DFT results

At the r²SCAN level, ZrRuO4 (P2/m, No. 10) shows a cell volume (78 atoms) of 907.1 Å³ and a volume per atom of 11.63 Å³. According to r²SCAN, Nb4Fe3 (P6/mmm, No. 191) has a unit cell volume of 106.3 Å³ and a number of atoms in the cell of 7. According to revPBE+D3, Cs3Nb2AsSe11 (Cc, No. 9) has a volume of the unit cell of 2070 Å³, a number of formula units Z of 4 and a volume per atom of 30.44 Å³. At the PBEsol level, Zn5SSe3Te (Imm2) shows a cell volume of 454.3 Å³, a number of atoms in the cell of 20 and a volume per atom of 22.72 Å³. According to PET-OMAD-S (machine-learned potential), HfTa2NbC4 (P2/m, No. 10) has a cell volume (Z = 1) of 89.89 Å³ and a volume per atom of 11.24 Å³. According to r²SCAN, AuCrS2 (P2/c, No. 13) (remark: not the ground state) has a cell volume V (8 atoms) of 150.4 Å³. According to HISS, YRh2Al2 (Fmmm, No. 69) has a unit-cell volume (Z = 4) of 352.7 Å³. At the r²SCAN level, NdTa3O9 (P21/m, No. 11) shows a conventional cell volume (26 atoms) of 334.9 Å³.